First-principles data

We ran PBEsol on NiPt3Al (Cm) and found that its volume of the unit cell (10 atoms) is 138.7 Å³.
We ran LDA on B4N3P (P-6m2, #187) and found that its volume of the conventional unit cell is 82.93 Å³ and its number of atoms in the cell is 8.
We ran r2SCAN on BaCa(CO3)2 (barium calcium carbonate) (R-3, #148) and found that its volume of the unit cell (hexagonal axes, 30 atoms) is 425.4 Å³.
We ran MACE-MPA-0 (machine-learned potential) on Ag2La2Si3O10 (I4/mmm, #139) and found that its unit-cell volume is 388.2 Å³ and its number of formula units Z is 2.